First-principles data

crystal	space group	theory	strain-induced change in Eg (HSE06, 1% in-plane tension) [meV]
CuScS2	P3m1, trigonal	HSE06, on r²SCAN+rVV10's cells	83